First-principles data

[r2SCAN+SOC] BaPdAg2 [R-3m]: volume of the conventional unit cell (hexagonal axes) = 312.2 Å³, number of atoms in the cell = 12
[r2SCAN meta-GGA] ZnGeSiO5 [Pcca]: volume of the conventional unit cell (Z = 4) = 362.6 Å³
[r2SCAN meta-GGA] Sc₅CoAg₄ [P4/mmm]: volume of the conventional unit cell (Z = 1) = 190.5 Å³
[DFT (PBEsol)] MgAl₂SnO₆ [P-3m1]: volume of the conventional unit cell (Z = 1) = 113.4 Å³
[DFT (PBEsol)] Nb₂RuCu [P4/mmm]: volume of the conventional unit cell = 60.55 Å³, number of atoms in the cell = 4
[DFT (PBE)] full-Heusler Co₂ZrSn: volume of the conventional unit cell = 248.8 Å³, number of atoms in the cell = 16
[r2SCAN+rVV10] Au₅Ag [P-6m2]: volume of the conventional unit cell = 103.1 Å³, number of atoms in the cell = 6, volume per atom = 17.18 Å³
[r2SCAN meta-GGA] ScHf₃N [Pmn2₁]: volume of the conventional unit cell (Z = 2) = 186.7 Å³, volume per atom = 18.67 Å³
[DFT (PBEsol)] GaAlAsSb [Pmm2]: volume of the conventional unit cell (4 atoms) = 102.9 Å³
[r2SCAN meta-GGA] Ag₂VF₇ [C2/c]: volume of the conventional unit cell = 557.2 Å³, number of atoms in the cell = 40
[r2SCAN meta-GGA] LaGaZn [C2/m]: volume of the conventional unit cell = 270.2 Å³, number of formula units Z = 4
[r2SCAN meta-GGA] Sc₆Rh₂Sn [Immm]: volume of the conventional unit cell (36 atoms) = 767.5 Å³, volume per atom = 21.32 Å³